With B1WC, we obtain for Ge2 Sn1 (space group C2221) a theoretical band gap E_g of 0.55 eV.